First-principles data

CdHg2In3Sb3O3 (space group Cm) / MACE-MPA-0 (machine-learned potential) / minimum optical phonon frequency ω_min at the Γ point (imaginary modes negative) 25.03 1/cm
YV2Sn2 (space group I4/mmm) / DFT (LDA) / minimum optical phonon frequency ω_min at the Γ point (imaginary modes negative) 59.41 1/cm
Pt3ZnO6 (space group Cmmm) / DFT-r2SCAN / minimum optical phonon frequency ω_min at the Γ point (imaginary modes negative) 99.94 1/cm / average lattice thermal conductivity at 300 K 23.19 W m-1 K-1 / lattice thermal conductivity (κxx + κyy + κzz)/3 at 300 K with one isotope per element 23.62 W m-1 K-1
β-Lu2Si2O7 / r2SCAN+D3(BJ) / minimum optical phonon frequency ω_min at the Γ point (imaginary modes negative) 90.70 1/cm / mean electronic dielectric constant ε∞ 3.106 / orientationally averaged refractive index in the long-wavelength limit 1.762 [experimental value: Lu2Si2O7 (C2/m): refractive index = 1.74 (Ce-doped)]
tetragonal Mo2N / DFT-HSE06 / minimum optical phonon frequency ω_min at the Γ point (imaginary modes negative) 46.27 1/cm
BaAlAs2O8 (space group P-3m1), on the lattice of BaAlP2O8 / DFT-PBEsol / minimum optical phonon frequency ω_min at the Γ point (imaginary modes negative) -166.9 1/cm
In3GaN4 (space group P-43m) / HISS / minimum optical phonon frequency ω_min at the Γ point (imaginary modes negative) 134.1 1/cm
AgInTe2O8 (space group C2/m), +1.5% (001) biaxial strain / DFT-PBEsol (remark: doubtful: it relaxed to a cell whose proportions differ from the given one's by over 8%) / minimum optical phonon frequency ω_min at the Γ point (imaginary modes negative) 55.51 1/cm
Y2Ge2O7 (space group C2/m) / DFT-r2SCAN / minimum optical phonon frequency ω_min at the Γ point (imaginary modes negative) 41.25 1/cm / mean electronic dielectric constant ε∞ 3.272 / orientationally averaged refractive index in the long-wavelength limit 1.809 [experimental value: Y2Ge2O7 (P41212): refractive index = 1.84]
AlB2-type ScZn2, -2% (0001) biaxial strain / DFT-HSE06 / minimum optical phonon frequency ω_min at the Γ point (imaginary modes negative) 115.7 1/cm
TaNb3Ni2 (space group Amm2) / DFT-HSE06 / minimum optical phonon frequency ω_min at the Γ point (imaginary modes negative) 116.9 1/cm
LuTeF (space group R-3m) / DFT-PBEsol / minimum optical phonon frequency ω_min at the Γ point (imaginary modes negative) 25.32 1/cm